When IrAsTe (Pmn2<sub>1</sub>) is calculated with DFT-PBEsol, the volume is 20.4 Å3/atom.
We ran r2SCAN+rVV10 on the gallium chromium sulfide Ga<sub>2</sub>CrS<sub>4</sub> (P-1) (for T = 300 K) and found that its cubic-to-harmonic force ratio in percent at classical thermal displacements is 20, its 4ph percentage of the scattering rate of heat-carrying modes is 7 and its coherence contribution to lattice thermal conductivity in percent is 1.